First-principles data

| Compound | Space group | Method | Result |
|---|---|---|---|
| CsGeIBr2 | P4/mmm | r2SCAN+rVV10 | field gradient Vzz (Cs) 1.32 ×10²¹ V/m²; field gradient's asymmetry (Cs) 0.00; quadrupole coupling size (Cs) 0.109 MHz; highest NQR line (Cs) 0.023 MHz; field gradient Vzz (Ge) -2.69 ×10²¹ V/m²; field gradient's asymmetry (Ge) 0.00 |
| cubic potassium sodium thallium fluoride K2NaTlF6 | Fm-3m | r2SCAN | elastic constant (C11) 90.7 GPa; elastic constant (C12) 20.1 GPa; elastic constant (C44) 14.8 GPa |
| rhombohedral intermetallic SrPdAuZn | R3m | r2SCAN | colour CIELAB (L*) 80; colour CIELAB (a*) 4; colour CIELAB (b*) 10; colour CIELAB (C*) 10 |
| monoclinic lithium gallium tungsten oxide LiGaW2O8 | P2/c | HSE06+D3 | calculated least direct gap 4.87 eV; density 7.59 g/cm³; energy above competing phases 6 meV/atom |
| Ba2UTiTe7 | Pnma | r2SCAN+rVV10 | magnetic moment 0.2 μB per atom |
| trigonal silver magnesium aluminum fluoride AgMgAlF6 | P-31c | r2SCAN | field gradient Vzz (Al) 0.30 ×10²¹ V/m²; field gradient's asymmetry (Al) 0.00; quadrupole coupling size (Al) 1.05 MHz; highest NQR line (Al) 0.316 MHz; field gradient Vzz (F) 5.61 ×10²¹ V/m²; field gradient's asymmetry (F) 0.87 |
| Ca3LaCo8P8 | P4/mmm | r2SCAN + SOC | spin magnetisation 0.23 T |
| rhombohedral ordered LiMg0.5Hg0.5I3 | R3 | r2SCAN+rVV10 | electron mass (in the ab plane) 0.79 m_e; electron mass (along c) 11 m_e |
| monoclinic La3SbO3 | C2/m | r2SCAN | elastic constant (C44) 38.6 GPa; elastic constant (C55) 37.5 GPa; elastic constant (C66) 33.4 GPa; elastic constant (C15) 3.3 GPa; elastic constant (C25) 1.6 GPa; elastic constant (C35) -7.5 GPa |
| rhombohedral RbMn(NO2)3 | R3 | HSE06 | sizes of the largest moments within atomic spheres (Mn) 4.39 μB |
| CsLiHgBr4 | P21/m | r2SCAN+rVV10 shifted to the HSE06 gap | refractive index at 589 nm (at 20° from c) 1.85; refractive index at 589 nm (along b) 1.95; refractive index at 589 nm (at 35° from a) 2.02 |
| monoclinic intermetallic MgPd5 | C2/m | r2SCAN | mean Bader charge (Mg) 1.62 e; mean Bader charge (Pd) -0.32 e |